{"formula": "CoHfP", "sg": "Pnma", "xc": "r2SCAN + spin-orbit coupling", "remark": "The undoped crystal's own electrons and holes change the coefficient by 10 μV/K or more up to 10²¹ per cm³ at 300 K, up to 10²¹ at 600 K and up to 10²¹ at 900 K, and the second set's often at heavier doping and lower temperature too. Those values, of which some even have their sign reversed, hang on the overlap, and on giving electrons and holes the same relaxation time. r2SCAN can close a real gap. HSE06 gives these bands no gap", "undoped conductivity over relaxation time (a, 300 K) [×10¹⁸ per Ω m s]": 11, "undoped conductivity over relaxation time (a, 600 K) [×10¹⁸ per Ω m s]": 13, "undoped conductivity over relaxation time (a, 900 K) [×10¹⁸ per Ω m s]": 16, "undoped conductivity over relaxation time (b, 300 K) [×10¹⁸ per Ω m s]": 22, "undoped conductivity over relaxation time (b, 600 K) [×10¹⁸ per Ω m s]": 32, "undoped conductivity over relaxation time (b, 900 K) [×10¹⁸ per Ω m s]": 43}
{"formula": "Ga2SrTe4", "sg": "I422", "xc": "HSE06 + spin-orbit coupling", "undoped conductivity over relaxation time (600 K) [×10¹⁸ per Ω m s]": 0.0031, "undoped conductivity over relaxation time (900 K) [×10¹⁸ per Ω m s]": 0.058}
{"formula": "In2Te4Zn", "sg": "P-42m", "xc": "HSE06 + spin-orbit coupling", "undoped conductivity over relaxation time (600 K) [×10¹⁸ per Ω m s]": 2.4e-05, "undoped conductivity over relaxation time (900 K) [×10¹⁸ per Ω m s]": 0.0028}
{"formula": "CdZnGe2P4", "sg": "I-4", "xc": "HSE06 + spin-orbit coupling", "undoped conductivity over relaxation time (900 K) [×10¹⁸ per Ω m s]": 9.3e-05}
{"formula": "TlTbSe2", "sg": "R-3m", "xc": "r2SCAN + spin-orbit coupling", "undoped conductivity over relaxation time (900 K) [×10¹⁸ per Ω m s]": 0.0018}
{"formula": "HoP", "sg": "Fm-3m", "xc": "HSE06", "undoped conductivity over relaxation time (300 K) [×10¹⁸ per Ω m s]": 67, "undoped conductivity over relaxation time (600 K) [×10¹⁸ per Ω m s]": 68, "undoped conductivity over relaxation time (900 K) [×10¹⁸ per Ω m s]": 71}
{"formula": "ordered Hg0.5Cd0.5O", "sg": "R-3m", "xc": "r2SCAN + spin-orbit coupling", "remark": "The undoped crystal's own electrons and holes change the coefficient by 10 μV/K or more up to 10¹⁹ per cm³ at 900 K, and the second set's often at heavier doping and lower temperature too. Those values hang on the gap, and on giving electrons and holes the same relaxation time. r2SCAN usually makes a gap too narrow. HSE06 gives these bands a gap of 1.96 eV", "undoped conductivity over relaxation time (600 K) [×10¹⁸ per Ω m s]": 0.0012, "undoped conductivity over relaxation time (900 K) [×10¹⁸ per Ω m s]": 0.046}
{"formula": "AgSe2Y", "sg": "P212121", "xc": "r2SCAN + spin-orbit coupling", "undoped conductivity over relaxation time (a, 900 K) [×10¹⁸ per Ω m s]": 0.00053, "undoped conductivity over relaxation time (b, 900 K) [×10¹⁸ per Ω m s]": 0.00039, "undoped conductivity over relaxation time (c, 900 K) [×10¹⁸ per Ω m s]": 0.00023}
{"formula": "AuDyPb", "sg": "F-43m", "xc": "HSE06", "undoped conductivity over relaxation time (300 K) [×10¹⁸ per Ω m s]": 0.99, "undoped conductivity over relaxation time (600 K) [×10¹⁸ per Ω m s]": 5.1, "undoped conductivity over relaxation time (900 K) [×10¹⁸ per Ω m s]": 11}
{"formula": "In2MgSe2Te2", "sg": "C2", "xc": "HSE06 + spin-orbit coupling", "undoped conductivity over relaxation time (900 K) [×10¹⁸ per Ω m s]": 7e-05}
{"formula": "CdGaSbTe", "sg": "R3m", "xc": "HSE06 + spin-orbit coupling", "undoped conductivity over relaxation time (300 K) [×10¹⁸ per Ω m s]": 0.00020, "undoped conductivity over relaxation time (600 K) [×10¹⁸ per Ω m s]": 0.034, "undoped conductivity over relaxation time (900 K) [×10¹⁸ per Ω m s]": 0.24}
{"formula": "FeSe2", "sg": "Pa-3", "xc": "r2SCAN + spin-orbit coupling", "remark": "The undoped crystal's own electrons and holes change the coefficient by 10 μV/K or more up to 10¹⁸ per cm³ at 300 K, up to 10²⁰ at 600 K and up to 10²¹ at 900 K, and the second set's often at heavier doping and lower temperature too. Those values, of which some even have their sign reversed, hang on the gap, and on giving electrons and holes the same relaxation time. r2SCAN usually makes a gap too narrow. HSE06 gives these bands a gap of 1.55 eV; The holes are so heavy that they may hop rather than move in bands, which the calculation assumes", "undoped conductivity over relaxation time (300 K) [×10¹⁸ per Ω m s]": 0.0013, "undoped conductivity over relaxation time (600 K) [×10¹⁸ per Ω m s]": 0.28, "undoped conductivity over relaxation time (900 K) [×10¹⁸ per Ω m s]": 1.7}
{"formula": "LaP2", "sg": "Cc", "xc": "HSE06 + spin-orbit coupling", "undoped conductivity over relaxation time (best conducting, 600 K) [×10¹⁸ per Ω m s]": 0.00023, "undoped conductivity over relaxation time (best conducting, 900 K) [×10¹⁸ per Ω m s]": 0.012, "undoped conductivity over relaxation time (second, 600 K) [×10¹⁸ per Ω m s]": 0.00019, "undoped conductivity over relaxation time (second, 900 K) [×10¹⁸ per Ω m s]": 0.011, "undoped conductivity over relaxation time (third, 600 K) [×10¹⁸ per Ω m s]": 0.00012, "undoped conductivity over relaxation time (third, 900 K) [×10¹⁸ per Ω m s]": 0.0067}
{"formula": "Ca2GePd3", "sg": "R-3m", "xc": "r2SCAN + spin-orbit coupling", "remark": "The undoped crystal's own electrons and holes change the coefficient by 10 μV/K or more up to 10²¹ per cm³ at 300 K, up to 10²¹ at 600 K and up to 10²¹ at 900 K, and the second set's often at heavier doping and lower temperature too. Those values, of which some even have their sign reversed, hang on the overlap, and on giving electrons and holes the same relaxation time", "undoped conductivity over relaxation time (a, 300 K) [×10¹⁸ per Ω m s]": 250, "undoped conductivity over relaxation time (a, 600 K) [×10¹⁸ per Ω m s]": 250, "undoped conductivity over relaxation time (a, 900 K) [×10¹⁸ per Ω m s]": 250, "undoped conductivity over relaxation time (c, 300 K) [×10¹⁸ per Ω m s]": 560, "undoped conductivity over relaxation time (c, 600 K) [×10¹⁸ per Ω m s]": 560, "undoped conductivity over relaxation time (c, 900 K) [×10¹⁸ per Ω m s]": 560}
{"formula": "Ga2Ta3", "sg": "P4/mbm", "xc": "HSE06 + spin-orbit coupling", "undoped conductivity over relaxation time (a, 300 K) [×10¹⁸ per Ω m s]": 190, "undoped conductivity over relaxation time (a, 600 K) [×10¹⁸ per Ω m s]": 190, "undoped conductivity over relaxation time (a, 900 K) [×10¹⁸ per Ω m s]": 190, "undoped conductivity over relaxation time (c, 300 K) [×10¹⁸ per Ω m s]": 540, "undoped conductivity over relaxation time (c, 600 K) [×10¹⁸ per Ω m s]": 530, "undoped conductivity over relaxation time (c, 900 K) [×10¹⁸ per Ω m s]": 520}
{"formula": "ReTe2", "sg": "P-1", "xc": "r2SCAN + spin-orbit coupling", "remark": "The undoped crystal's own electrons and holes change the coefficient by 10 μV/K or more up to 10¹⁹ per cm³ at 600 K and up to 10²⁰ at 900 K, and the second set's often at heavier doping and lower temperature too. Those values hang on the gap, and on giving electrons and holes the same relaxation time. r2SCAN usually makes a gap too narrow. HSE06 gives these bands a gap of 0.81 eV", "undoped conductivity over relaxation time (best conducting, 300 K) [×10¹⁸ per Ω m s]": 0.00033, "undoped conductivity over relaxation time (best conducting, 600 K) [×10¹⁸ per Ω m s]": 0.11, "undoped conductivity over relaxation time (best conducting, 900 K) [×10¹⁸ per Ω m s]": 0.87, "undoped conductivity over relaxation time (second, 300 K) [×10¹⁸ per Ω m s]": 0.00024, "undoped conductivity over relaxation time (second, 600 K) [×10¹⁸ per Ω m s]": 0.072, "undoped conductivity over relaxation time (second, 900 K) [×10¹⁸ per Ω m s]": 0.58}
{"formula": "Ca2O2Sb2Se3", "sg": "C2/m", "xc": "r2SCAN + spin-orbit coupling", "remark": "The undoped crystal's own electrons and holes change the coefficient by 10 μV/K or more up to 10¹⁸ per cm³ at 600 K and up to 10¹⁹ at 900 K, and the second set's often at heavier doping and lower temperature too. Those values hang on the gap, and on giving electrons and holes the same relaxation time. r2SCAN usually makes a gap too narrow. HSE06 gives these bands a gap of 0.63 eV", "undoped conductivity over relaxation time (third, 300 K) [×10¹⁸ per Ω m s]": 0.00013, "undoped conductivity over relaxation time (third, 600 K) [×10¹⁸ per Ω m s]": 0.019, "undoped conductivity over relaxation time (third, 900 K) [×10¹⁸ per Ω m s]": 0.13}
{"formula": "GaGeS", "sg": "R-3m", "xc": "HSE06 + spin-orbit coupling", "undoped conductivity over relaxation time (a, 600 K) [×10¹⁸ per Ω m s]": 0.0063, "undoped conductivity over relaxation time (a, 900 K) [×10¹⁸ per Ω m s]": 0.090, "undoped conductivity over relaxation time (c, 600 K) [×10¹⁸ per Ω m s]": 0.0028, "undoped conductivity over relaxation time (c, 900 K) [×10¹⁸ per Ω m s]": 0.038}
{"formula": "Hg3Se2S", "sg": "Cc", "xc": "r2SCAN + spin-orbit coupling", "remark": "The undoped crystal's own electrons and holes change the coefficient by 10 μV/K or more up to 10¹⁹ per cm³ at 300 K, up to 10²⁰ at 600 K and up to 10²⁰ at 900 K, and the second set's often at heavier doping and lower temperature too. Those values, of which some even have their sign reversed, hang on the gap, and on giving electrons and holes the same relaxation time. r2SCAN can close a real gap. HSE06 gives these bands no gap", "undoped conductivity over relaxation time (best conducting, 300 K) [×10¹⁸ per Ω m s]": 0.92, "undoped conductivity over relaxation time (best conducting, 600 K) [×10¹⁸ per Ω m s]": 2.4, "undoped conductivity over relaxation time (best conducting, 900 K) [×10¹⁸ per Ω m s]": 4.2, "undoped conductivity over relaxation time (second, 300 K) [×10¹⁸ per Ω m s]": 0.89, "undoped conductivity over relaxation time (second, 600 K) [×10¹⁸ per Ω m s]": 2.3, "undoped conductivity over relaxation time (second, 900 K) [×10¹⁸ per Ω m s]": 4.2}
{"formula": "Ag2CdSnS4", "sg": "Pmn21", "xc": "HSE06 + spin-orbit coupling", "undoped conductivity over relaxation time (900 K) [×10¹⁸ per Ω m s]": 0.00086}
{"formula": "Ba4N4V", "sg": "P-1", "xc": "r2SCAN + spin-orbit coupling", "remark": "The undoped crystal's own electrons and holes change the coefficient by 10 μV/K or more up to 10¹⁹ per cm³ at 300 K, up to 10²⁰ at 600 K and up to 10²⁰ at 900 K, and the second set's often at heavier doping and lower temperature too. Those values, of which some even have their sign reversed, hang on the gap, and on giving electrons and holes the same relaxation time. r2SCAN usually makes a gap too narrow. HSE06 gives these bands a gap of 0.36 eV", "undoped conductivity over relaxation time (300 K) [×10¹⁸ per Ω m s]": 0.17, "undoped conductivity over relaxation time (600 K) [×10¹⁸ per Ω m s]": 1.7, "undoped conductivity over relaxation time (900 K) [×10¹⁸ per Ω m s]": 4.3}
{"formula": "B2C2Mg", "sg": "Pnnm", "xc": "r2SCAN + spin-orbit coupling", "undoped conductivity over relaxation time (a, 900 K) [×10¹⁸ per Ω m s]": 0.00088, "undoped conductivity over relaxation time (b, 900 K) [×10¹⁸ per Ω m s]": 0.00025, "undoped conductivity over relaxation time (c, 900 K) [×10¹⁸ per Ω m s]": 0.00069}
{"formula": "Ag4K2S3", "sg": "C2/m", "xc": "HSE06 + spin-orbit coupling", "undoped conductivity over relaxation time (600 K) [×10¹⁸ per Ω m s]": 0.00080, "undoped conductivity over relaxation time (900 K) [×10¹⁸ per Ω m s]": 0.023}
{"formula": "Cl4NRe", "sg": "I4", "xc": "HSE06 + spin-orbit coupling", "undoped conductivity over relaxation time (900 K) [×10¹⁸ per Ω m s]": 0.00011}